Calculated properties

r2SCAN run on ZnBeS2 (space group Cm, monoclinic) finished: energy above hull = 23 meV/atom, cohesive energy = 3.87 eV/atom, density = 3.41 g/cm³